Computed values

According to r²SCAN+rVV10, MnAuSe₂ (space group Ibam) has a manganese electric field gradient (EFG) asymmetry parameter of 0.94, an unsigned quadrupole coupling constant (QCC) of Mn of 25.9 MHz, a highest nuclear quadrupole resonance frequency of manganese of 6.90 MHz, a zz component of the Se electric-field-gradient tensor in its principal axis system of 12.0 ×10²¹ V/m² and a selenium electric field gradient (EFG) asymmetry parameter of 0.06.